DFT results

HSE06 run on hexagonal Cr₂CSn [#194] (remark: doubtful) finished: formation energy = 0.1 eV/atom
rev-vdW-DF2 run on tetragonal CZTSe (Cu₂ZnSnSe₄) [#121] finished: computed gap between filled and empty levels = 0.000 eV